DFT results

- Sr3SnN (space group Pm-3m, no. 221): r2SCAN+rVV10 position of the reflectivity dip 710 nm, dip reflectance 7 %
- Rh2NbSi (space group P4/mmm): r2SCAN meta-GGA position of the reflectivity dip 480 nm, dip reflectance 48 %